Q: What does r²SCAN+rVV10 give for Cl6 I1 Nb3 Se1 (P3m1)?
A: The effective mass of holes in the a–b plane is 9.5 m_e and the c-axis hole effective mass is 5.8 m_e.

Task: estimate the r²SCAN+U result for La3 O8 Se2 Ti3 (P2_1/m).
Answer: hole eff. mass (b direction) 12 m_e

Q: What does r²SCAN give for the potassium samarium palladium oxide KSmPdO3 (C2/m)?
A: The hole eff. mass (b direction) is 0.91 m_e and the effective mass of holes at 2° to the c-axis is 30 m_e.

Task: estimate the r²SCAN result for the sodium zinc platinum oxide Na2ZnPtO4 (P2/m).
Answer: hole eff. mass (b direction) 0.75 m_e and effective mass of holes in the a direction 1.5 m_e

Q: What does r²SCAN give for Ca1 Cu2 O20 Si8 (P-42_1c)?
A: The effective mass of holes in the a–b plane is 17 m_e and the c-axis hole effective mass is 17 m_e.

Q: What does r²SCAN give for the thulium copper tungsten oxide TmCuW2O8 (P2/c)?
A: The effective mass of holes at 11° to the c-axis is 1.6 m_e, the mh at 11° to the (100) plane normal is 4.1 m_e and the hole eff. mass (b direction) is 8.5 m_e.

Q: What does r²SCAN give for Ba2 O5 S1 (C2/m)?
A: The hole eff. mass (b direction) is 1.2 m_e.

Task: estimate the r²SCAN result for the calcium cadmium arsenide Ca2Cd2As3 (C2/m).
Answer: hole eff. mass (b direction) 0.15 m_e, effective mass of holes at 11° to the c-axis 0.70 m_e and mh at 11° to the (100) plane normal 2.9 m_e

Task: estimate the r²SCAN result for Ag1 Li1 P2 S6 (C2/c).
Answer: hole effective mass along a direction 29° from [101] 0.96 m_e, hole effective mass along a direction 11° from [10−1] 2.4 m_e and hole eff. mass (b direction) 8.3 m_e

Task: estimate the r²SCAN result for MnV4S8 (P63/mmc).
Answer: effective mass of holes in the a–b plane 6.1 m_e and c-axis hole effective mass 6.0 m_e

Q: What does r²SCAN give for the magnesium indium niobium oxide Mg2InNbO6 (R3)?
A: The effective mass of holes in the a–b plane is 2.1 m_e and the c-axis hole effective mass is 4.1 m_e.

Task: estimate the r²SCAN result for Li4 S1 Se1 (P4/mmm).
Answer: effective mass of holes in the a–b plane 0.98 m_e and c-axis hole effective mass 1.2 m_e

Q: What does r²SCAN+rVV10 give for Rb3CeNp2S6 (C2/m)?
A: The effective mass of holes in the a direction is 8.6 m_e and the hole eff. mass (b direction) is 20 m_e.

Q: What does r²SCAN+rVV10 give for dichlorodifluoromethane (Fdd2)?
A: The effective mass of holes in the a direction is 5.0 m_e, the c-axis hole effective mass is 20 m_e and the hole eff. mass (b direction) is 36 m_e.

Task: estimate the r²SCAN result for Ba3B2N4 (Immm).
Answer: hole eff. mass (b direction) 0.74 m_e, c-axis hole effective mass 1.5 m_e and effective mass of holes in the a direction 1.5 m_e

Q: What does r²SCAN+rVV10 give for the calcium magnesium telluride CaMgTe2 (Pmmn)?
A: The hole eff. mass (b direction) is 0.42 m_e, the c-axis hole effective mass is 0.65 m_e and the effective mass of holes in the a direction is 0.80 m_e.

Task: estimate the r²SCAN+U+rVV10 result for the cesium silver molybdenum chloride CsAgMoCl6 (P312).
Answer: effective mass of holes in the a–b plane 5.3 m_e and c-axis hole effective mass 13 m_e

Q: What does r²SCAN give for Ge1 In2 K2 O6 (C2/m)?
A: The hole eff. mass (b direction) is 1.6 m_e, the hole band mass in a direction inclined at 7° to [100] is 6.0 m_e and the hole effective mass at 7° from the c* axis is 26 m_e.

Q: What does r²SCAN+rVV10 give for the potassium uranium tin telluride K2USnTe4 (P2/m)?
A: The hole eff. mass (b direction) is 0.45 m_e, the hole band mass in a direction inclined at 3° to [100] is 2.2 m_e and the hole effective mass at 3° from the c* axis is 33 m_e.

Q: What does r²SCAN+U give for the lithium iron rhodium oxide Li3FeRhO5 (P-1)?
A: The mh* (23° from b*) is 8.1 m_e, the hole effective mass along a direction 21° from [1−11] is 14 m_e and the hole effective mass along a direction 16° from [10−1] is 36 m_e.

Q: What does r²SCAN+U give for the strontium manganese palladium oxide Sr2MnPdO6 (R-3m)?
A: The effective mass of holes in the a–b plane is 8.0 m_e and the c-axis hole effective mass is 24 m_e.

Task: estimate the r²SCAN+U result for the potassium manganese oxide K2Mn3O7 (P-1).
Answer: hole effective mass along a direction 6° from [110] 9.8 m_e and hole effective mass at 7° from the c* axis 13 m_e

Task: estimate the r²SCAN+rVV10 result for GaH2Cl3 (Cmcm).
Answer: hole eff. mass (b direction) 2.0 m_e, c-axis hole effective mass 8.0 m_e and effective mass of holes in the a direction 14 m_e

Q: What does r²SCAN give for CsBaZnF6 (Imma)?
A: The hole eff. mass (b direction) is 2.0 m_e.